K3Ac3SnS8 (R-3m), 119Sn Mössbauer spectrum by r2SCAN+rVV10 -> tin isomer shift referenced to SnO₂ or CaSnO₃ 1.11 mm/s, electric quadrupole splitting at the tin nucleus 0.06 mm/s, EFG tensor eigenvalue V_zz for Sn -0.78 ×10²¹ V/m², asymmetry parameter of the electric field gradient at Sn 0.00
Ag2Ga3Sn (Cmcm), 119Sn Mössbauer spectrum by r2SCAN -> tin isomer shift referenced to SnO₂ or CaSnO₃ 2.55 mm/s, electric quadrupole splitting at the tin nucleus 0.75 mm/s, EFG tensor eigenvalue V_zz for Sn -9.04 ×10²¹ V/m², asymmetry parameter of the electric field gradient at Sn 0.09
Y₆SnSb₂ (P6̄2m, no. 189), 119Sn Mössbauer spectroscopy by r2SCAN+rVV10 -> tin isomer shift referenced to SnO₂ or CaSnO₃ 1.77 mm/s, electric quadrupole splitting at the tin nucleus 1.02 mm/s, EFG tensor eigenvalue V_zz for Sn -12.4 ×10²¹ V/m², asymmetry parameter of the electric field gradient at Sn 0.03
ZrPd₉Sn₂ (P4/mmm, no. 123), 119Sn Mössbauer spectroscopy by r2SCAN -> tin isomer shift referenced to SnO₂ or CaSnO₃ 1.71 mm/s, electric quadrupole splitting at the tin nucleus -0.02 mm/s